| Compound | Space group | Method | Remark | Result |
|---|---|---|---|---|
| Nb<sub>4</sub>Si<sub>3</sub>GeTe<sub>4</sub> | I-42m | rVV10 | - | unit cell volume 527.8 Å³; number of formula units Z 2 |
| CsLiCd2S3 | Pmm2 | HSE | - | volume of the unit cell (Z = 1) 184.4 Å³ |
| ScGaN<sub>2</sub> | P4mm | r²SCAN | - | cell volume V (12 atoms) 125.9 Å³ |
| LiFeHfTiO<sub>6</sub> | R3 | r²SCAN | - | volume of the unit cell (hexagonal axes) 320.8 Å³; number of formula units Z 3 |
| SrCd<sub>6</sub>ZnAg<sub>3</sub> | Amm2 | r²SCAN | - | cell volume (22 atoms) 485.0 Å³ |
| Ba2DySbO6 | Fm-3m | r²SCAN | - | cell volume V (Z = 4) 600.0 Å³ |
| Hg<sub>2</sub>SSe | P3m1 | PET-OMAD-S+D3(BJ) (machine-learned potential) | - | volume of the conventional unit cell 418.7 Å³; number of formula units Z 4 |
| fcc niobium metal | - | LDA | - | conventional cell volume 71.26 Å³; number of atoms in the cell 4; volume per atom 17.81 Å³ |
| Ca<sub>2</sub>Cu<sub>2</sub>SbAs | P-6m2 | r²SCAN | - | unit cell volume 129.9 Å³; number of formula units Z 1 |
| HfZr<sub>3</sub>Au<sub>8</sub> | Immm | HSE | - | volume of the unit cell (24 atoms) 445.7 Å³ |
| Zn<sub>8</sub>RuTa<sub>7</sub>O<sub>28</sub> | P1 | r²SCAN | - | unit cell volume (Z = 1) 543.8 Å³; volume per atom 12.36 Å³ |
| boron nitride | Fmm2 | rev-vdW-DF2 | - | cell volume V 71.58 Å³; number of formula units Z 4 |
| TaRh<sub>3</sub> | P6<sub>3</sub>/mmc | SOGGA | - | volume of the conventional unit cell (8 atoms) 112.9 Å³ |
| triiron silicide | Pm-3n | GGA-PBEsol | - | unit cell volume 88.10 Å³; number of atoms in the cell 8 |
| brezinaite (Cr3S4) | C2/m | GGA-PBE | not the ground state | volume of the conventional unit cell (14 atoms) 236.2 Å³ |
| Mg<sub>3</sub>Mn<sub>2</sub>Ga<sub>7</sub> | C2/c | r²SCAN | - | unit cell volume (Z = 4) 842.9 Å³; volume per atom 17.56 Å³ |